DFT results

| Crystal | Symmetry | Functional | Result |
|---|---|---|---|
| La₂TaN₃O | Immm | DFT-HSE06 | unit cell volume 206.1 Å³; number of atoms in the cell 14 |
| Hf3SnO8 | Amm2 | PET-OMat-S (machine-learned potential) | cell volume V 275.2 Å³; number of atoms in the cell 24 |
| Li2SiSeS2 | Cc | SevenNet-l3i5 (machine-learned potential) | conventional cell volume (Z = 4) 513.5 Å³ |
| W₈Pt | I4/mmm | EAM (force field) | volume of the unit cell (Z = 2) 287.6 Å³ |
| CaRhAlSi₂ | I-4m2 | DFT-r2SCAN | unit cell volume 169.4 Å³; number of atoms in the cell 10 |
| fcc Cu | - | DFT-r2SCAN | unit cell volume 45.76 Å³; number of atoms in the cell 4; volume per atom 11.44 Å³ |
| PtIn3 | I4/mmm | DFT-PBEsol | cell volume 164.1 Å³; number of atoms in the cell 8 |
| RbMgAgTe₂ | I-4m2 | DFT-r2SCAN | cell volume V (Z = 2) 323.0 Å³ |
| CuBe₂GaS₄ | I-4 | DFT-HSE06 | unit cell volume (Z = 2) 262.6 Å³ |
| BaIrSi | P2₁3 | DFT-r2SCAN | unit cell volume (12 atoms) 292.9 Å³; volume per atom 24.41 Å³ |
| KNaPuCl6 | Cm | DFT-PBEsol | volume of the unit cell 518.7 Å³; number of formula units Z 2; volume per atom 28.82 Å³ |
| Ba5Sb2OSe | P4/mmm | DFT-PBEsol | unit cell volume (9 atoms) 326.4 Å³; volume per atom 36.27 Å³ |
| TaRuCoAl | Pmmm | PET-OMat-S (machine-learned potential) | unit cell volume 56.34 Å³; number of atoms in the cell 4 |
| MgZnO₂ | R-3m | CHGNet 0.3.0 (machine-learned potential) | unit-cell volume (hexagonal axes, 12 atoms) 118.6 Å³; volume per atom 9.884 Å³ |
| PbSi₃ | P3m1 | PET-MAD-S 1.6 (machine-learned potential) | volume of the unit cell (4 atoms) 99.38 Å³ |
| Ti2VNb6O21 | Cm | PBE+U | unit cell volume (60 atoms) 835.2 Å³ |
| Al₆PAs₅ | Cm | DFT-PBEsol | cell volume 538.2 Å³; number of atoms in the cell 24 |
| HfSiC2 | R3m | PET-OMat-S (machine-learned potential) | volume of the conventional unit cell (hexagonal axes, 12 atoms) 160.1 Å³; volume per atom 13.34 Å³ |
| Th(PO₄)F | P2₁/c | DFT-r2SCAN | unit cell volume (28 atoms) 368.5 Å³; volume per atom 13.16 Å³ |
| NaLuS₂ | R-3m | DFT-PBE | conventional cell volume (hexagonal axes, Z = 3) 264.5 Å³; volume per atom 22.04 Å³ |
| Mg4SiGe | R-3m | DFT (LDA) | unit cell volume (hexagonal axes) 378.5 Å³; number of formula units Z 3 |
| antifluorite Be₂Si | - | DFT-r2SCAN | unit cell volume 147.6 Å³; number of formula units Z 4; volume per atom 12.30 Å³ |
| MgZrN2 | I41/amd | DFT-HSE06 | volume of the unit cell (Z = 4) 181.4 Å³ |
| SrPb₂Bi₂ | P-3m1 | DFT-r2SCAN | cell volume 192.5 Å³; number of atoms in the cell 5 |